Task: estimate the derived from a calculation of effective masses (r2SCAN on HSE06's structure, without spin-orbit coupling) result for YCuTe2 [P63mc].
Answer: electron Fermi surface complexity factor 5.4